{"formula": "Hf2Nb2Ru", "sg": "I4/mmm", "xc": "r²SCAN", "energy of formation [eV per atom]": -0.3}